Simulation summary

With r2SCAN + SOC, we obtain for conduction electrons in Sr-åkermanite (Sr2MgSi2O7) (space group P-42_1m, No. 113) a Seebeck coefficient at 600 K and a carrier concentration of 1e+18 cm⁻³ of -483 uV/K, a Seebeck coefficient at 600 K and a carrier concentration of 1e+19 cm⁻³ of -288 uV/K and a Seebeck coefficient at 600 K and a carrier concentration of 1e+20 cm⁻³ of -117 uV/K.
With r2SCAN, we obtain for Ta6Mn5Co (space group Immm, No. 71) (remark: metallic, and in good metals electrons carry most of the heat) a bulk/shear modulus ratio of 2.06, a P-wave velocity V_P of 5.42 km s⁻¹, a v_t of 2.94 km s⁻¹, a Debye velocity of 3.28 km s⁻¹, a Debye temperature of 404 K and a minimum lattice thermal conductivity κ_min of 1.1 W/mK.
Calculations on Ba4AsO2 (space group R-3m) with rev-vdW-DF2 yield a magnetic moment per atom of 0.00 Bohr magnetons per atom.
Calculations on C2H6CsF2Ga (space group C2/c, No. 15) with r2SCAN+rVV10 yield an elastic stiffness C44 of 4.3 GPa, an elastic stiffness C55 of 5.9 GPa, an elastic stiffness C66 of 2.5 GPa, an elastic stiffness C15 of 3.3 GPa, an elastic stiffness C25 of 0.3 GPa and an elastic stiffness C35 of -1.4 GPa.
With r2SCAN shifted to the HSE06 gap, we obtain for Ag2Ga2GeO6 (space group C2/m, No. 12) a theoretical absorption onset relative to the band gap of 1.82 eV, a photon energy hν at the 10 per micron onset of direct absorption of 5.10 eV, a linear absorption coefficient (direct transitions, 589 nm) of 0.00 per μm and an ideal PCE at 0.5 μm absorber thickness (direct transitions only) of 0.1 %.
Calculations on Sc2SeS2 (space group Immm, No. 71) with r2SCAN + SOC yield an intrinsic a-axis thermopower at 900 K of -261 uV/K, an intrinsic Seebeck coefficient along the b axis at 900 K of -70 uV/K and a Seebeck coefficient S_c of the undoped material at 900 K of 276 uV/K.
Calculations on the 121Sb Mössbauer spectrum of AgSbSCl2 (space group Cmcm) with r2SCAN+rVV10 yield a δ(Sb) relative to InSb of -7.69 mm/s, an antimony nuclear quadrupole coupling e²Qq of -8.49 mm/s, an EFG V_zz (Sb) of 19.4 ×10²¹ V/m² and an EFG asymmetry (Sb) of 0.76.
With derived from G0W0@HSE06, we obtain for TlCd5O(OH)6F5 (space group P1) a G0W0 correction to the HSE06 band gap of 1.20 eV.
Calculations on Y2GeMoO8 (space group I-4, No. 82) with r2SCAN yield a CBM effective mass of 3.70 m₀.
Calculations on Fe(IO3)3 (space group P6_3, No. 173) with r2SCAN yield a square root of the c-axis mean-square displacement (MSD) of Fe at 298 K of 0.108 Å, a √⟨u_⊥c²⟩ of Fe at 298 K of 0.092 Å, a square root of the c-axis mean-square displacement (MSD) of I at 298 K of 0.105 Å, a √⟨u_⊥c²⟩ of I at 298 K of 0.100 Å, a square root of the c-axis mean-square displacement (MSD) of O at 298 K of 0.134 Å and a √⟨u_⊥c²⟩ of O at 298 K of 0.121 Å.
Calculations on Nb2InSn (space group P-6m2, No. 187) with r2SCAN yield a density ρ of 7.37 g cm⁻³, an energy above the convex hull of competing phases of 193 meV per atom, a cohesive energy per atom of 4.61 eV per atom and a Fermi-level density of states of 0.67 per eV per atom.
With HSE06, we obtain for the Mg_{B}–V_{N} complex in cubic BN an ε(+2/+1) − E_v of 0.64 eV, an E_c − ε(+2/+1) of 5.16 eV, an ε(+1/0) − E_v of 1.06 eV, a donor ionization energy (+1/0) of 4.73 eV, an acceptor ionization energy (0/−1) of 4.60 eV and an E_c − ε(0/−1) of 1.19 eV.
Calculations on holes in SiAs4Te7 (space group P-3m1) with r2SCAN + SOC (remark: The undoped crystal's own electrons and holes change the coefficient by 10 μV/K or more up to 10¹⁹ per cm³ at 300 K, up to 10²⁰ at 600 K and up to 10²⁰ at 900 K, and the second set's often at heavier doping and lower temperature too. Those values, of which some even have their sign reversed, hang on the gap, and on giving electrons and holes the same relaxation time. r2SCAN usually makes a gap too narrow. HSE06 gives these bands a gap of 0.17 eV) yield a Seebeck coefficient at 300 K and a carrier concentration of 1e+19 cm⁻³ of 214 uV/K and a Seebeck coefficient at 300 K and a carrier concentration of 1e+20 cm⁻³ of 148 uV/K.
With r2SCAN, we obtain for MgZrNi2Sb2 (space group I-42d, No. 122) a Zr–Ni nearest-neighbor distance of 2.59 Å, a Ni–Sb nearest-neighbor distance of 2.63 Å and a Mg–Ni nearest-neighbor distance of 2.67 Å.
With r2SCAN+rVV10, we obtain for hexagonal zirconium(0001) on top of α-GaGeTe(0001), coincidence cell 2 (remark: this method failed a lab check: work of separation) a W_sep of 1.60 J/m².
Calculations on BaGaAsO (space group P6_3mc, No. 186) with HSE06 yield a theoretical E_g^dir of 1.71 eV and a theoretical band gap with SOC of 1.61 eV.
Calculations on NaGaS2 (space group P-3m1) with HSE06 yield a CBM effective mass of 0.45 m₀.
With the study of a defect (r2SCAN+rVV10, against HSE06's band edges), we obtain for Cl_{i} in Hg2CdTe2Se (space group Cmc2_1, No. 36) a defect formation energy for a midgap Fermi level, minimized over the allowed atomic chemical potentials of 1.06 eV and a midgap interstitial formation energy E_form relative to the elemental phase of -0.45 eV.
Calculations on Fr2AgCl5 (space group I4mm, No. 107) with r2SCAN+rVV10 yield an ab-plane effective electron mass of 4.5 m₀.
With r2SCAN+rVV10, we obtain for V2CSe2 (space group P-3m1, No. 164) an unscreened plasma frequency of 1.88 eV, a r.m.s. Fermi speed of 3.02 ×10⁵ m/s, a ρ_0λ product of 47.2 ×10⁻¹⁶ Ω m², a minimum plasma frequency of 0.58 eV, a plasma frequency along the direction where it is highest of 2.27 eV and a product of resistivity and electron mean free path along the most favourable axis of 32.7 ×10⁻¹⁶ Ω m².
Calculations on orthorhombic Bi2Se3 (space group Pnma) (+1.5% biaxial strain in the (001) plane) with PBEsol yield a CBM effective mass of 0.18 m₀. Measurements on unstrained Bi2Se3 (trigonal, R-3m) find an electron mass of 0.15 m_e (density-of-states).
Calculations on SrAlGeH (space group P3m1) with r2SCAN yield a mean atoms-in-molecules (AIM) basin volume for Sr of 19.3 Å³, a mean atoms-in-molecules (AIM) basin volume for Al of 8.7 Å³, a mean atoms-in-molecules (AIM) basin volume for Ge of 39.2 Å³ and a mean atoms-in-molecules (AIM) basin volume for H of 10.5 Å³.
With PBEsol, we obtain for Li2GaBO4 (space group I-4, No. 82) a mean atomic volume of 8.9 Å³/atom.
With PBEsol, we obtain for Co2HfSi2 (space group I4/mmm) (-1% biaxial strain in the (110) plane) a lowest optical phonon frequency at Γ (imaginary shown as negative) of 141.1 cm^-1.